Computed values

| crystal | space group | functional | remark | excess enthalpy over a mechanical mixture of I212121 AgTlSSe and I212121 NaTlSSe [meV per atom] |
|---|---|---|---|---|
| NaAgTl₂S₂Se₂ | C2, monoclinic | r2SCAN meta-GGA | doubtful: the cell and its end members may not have kept one structure | 5.904 |